First-principles data

Task: estimate the r²SCAN result for VCrRhIr [Pmmm].
Answer: colour CIELAB (L*) 85, colour CIELAB (a*) 0.00, colour CIELAB (b*) 1 and colour CIELAB (C*) 1

Task: estimate the r²SCAN result for YPdAu<sub>2</sub> [Fmmm].
Answer: colour CIELAB (L*) 75, colour CIELAB (a*) 9, colour CIELAB (b*) 1 and colour CIELAB (C*) 9

Task: estimate the r²SCAN result for ZrNbMo [Imma].
Answer: colour CIELAB (L*) 84, colour CIELAB (a*) -2, colour CIELAB (b*) 3 and colour CIELAB (C*) 4

Q: What does r²SCAN give for Hf3NbB4 [Amm2]?
A: The colour CIELAB (L*) is 74, the colour CIELAB (a*) is 0.00, the colour CIELAB (b*) is 7 and the colour CIELAB (C*) is 7.